Computed values

Within r2SCAN meta-GGA, In₂Sc₂N (R3̄m, #166) is found to have a plasma energy of 5.0 eV, a root mean square Fermi speed of 0.57 ×10⁶ m/s, a states of both spins at Fermi level of 0.57 per eV per atom, an electron phonon coupling lambda of 0.47, a transport electron phonon coupling of 0.53 and a phonon energy below which half of the transport coupling lies of 12 meV. Within r2SCAN meta-GGA, Nb (niobium) (Cccm, #66) is found to have a plasma energy of 5.3 eV, a root mean square Fermi speed of 0.46 ×10⁶ m/s, a states of both spins at Fermi level of 0.97 per eV per atom, an electron phonon coupling lambda of 0.90, a transport electron phonon coupling of 0.89 and a phonon energy below which half of the transport coupling lies of 14 meV. Experiment gives Nb (Im-3m) a plasma energy of 7.91 eV (from infrared Drude fit, optical) and an electron–phonon coupling constant of 1 (approximate). Within PBEsol + spin-orbit coupling, LaOs2Si2 (I4/mmm) is found to have a plasma energy of 4.1 eV, a root mean square Fermi speed of 0.48 ×10⁶ m/s, a states of both spins at Fermi level of 0.48 per eV per atom, an electron phonon coupling lambda of 0.29, a transport electron phonon coupling of 0.31 and a phonon energy below which half of the transport coupling lies of 14 meV. Within r2SCAN meta-GGA, Zr₅Hf (P6/mmm, #191) is found to have a plasma energy of 3.8 eV, a root mean square Fermi speed of 0.42 ×10⁶ m/s, a states of both spins at Fermi level of 0.70 per eV per atom, an electron phonon coupling lambda of 0.46, a transport electron phonon coupling of 0.46 and a phonon energy below which half of the transport coupling lies of 14 meV. Within PBEsol + spin-orbit coupling, TlTh₂ (I4/mcm, #140) is found to have a plasma energy (a) of 2.6 eV and a plasma energy (c) of 3.6 eV. IrZrSi (Pnma, #62) was studied in r2SCAN meta-GGA, where its plasma energy equals 2.9 eV, its root mean square Fermi speed equals 0.31 ×10⁶ m/s, its coupling weighted logarithmic mean phonon energy equals 17 meV, its coupling weighted root mean square phonon energy equals 22 meV, its lambda times mean square phonon energy equals 330 meV² and its phonon energy below which half of lambda lies equals 15 meV. Within DFT (PBEsol), Zn₂Mn (I4₁/amd, #141) is found to have a plasma energy (carriers by spin, each) of 2.6 eV, a states at Fermi level (carriers by spin, each) of 0.22 per eV per atom, an electron phonon coupling lambda (carriers by spin, each) of 0.24 and a transport electron phonon coupling (carriers by spin, each) of 0.25. Sc4SeS3 (P63/mmc) was studied in r2SCAN meta-GGA, where its plasma energy (a) equals 3.2 eV and its plasma energy (c) equals 2.2 eV.